Q: What does DFT-r2SCAN give for tetragonal Ca5CuIn4 (space group P4/mmm)?
A: The shear modulus is 20.8 GPa, the Young's modulus is 52.8 GPa, the Poisson ratio is 0.27, the density is 4.43 g/cm³, the hydrostatic bulk modulus is 38.3 GPa and the universal anisotropy index is 2.1.

Task: estimate the r2SCAN+U result for ZrV2O6 (space group Cm).
Answer: shear modulus 75.4 GPa and Young's modulus 196 GPa

Task: estimate the DFT-r2SCAN result for orthorhombic PuRuB2 (space group Pnma).
Answer: shear modulus 118 GPa, Young's modulus 295 GPa, Poisson ratio 0.25, density 12.2 g/cm³, hydrostatic bulk modulus 195 GPa and universal anisotropy index 0.15

Task: estimate the DFT-r2SCAN result for orthorhombic AlSiP3 (space group Pnma).
Answer: shear modulus 68 GPa and Young's modulus 164 GPa